Simulation summary

r²SCAN + SOC run on Br8Ca2SnSr (space group P2/m, no. 10) finished: VB spin splitting = 0.00 meV, valence-band spin-splitting coefficient α = 0.00 eV Å, conduction-electron spin splitting = 0.00 meV, spin-splitting strength α in the conduction band = 0.00 eV Å
r²SCAN + SOC run on HgI4K2Sn (space group C2/m, no. 12) finished: VB spin splitting = 0.00 meV, valence-band spin-splitting coefficient α = 0.00 eV Å, conduction-electron spin splitting = 0.00 meV, spin-splitting strength α in the conduction band = 0.00 eV Å
r²SCAN + SOC run on Al2H8Sr (space group C2/m, no. 12) finished: VB spin splitting = 0.00 meV, valence-band spin-splitting coefficient α = 0.00 eV Å, conduction-electron spin splitting = 0.00 meV, spin-splitting strength α in the conduction band = 0.00 eV Å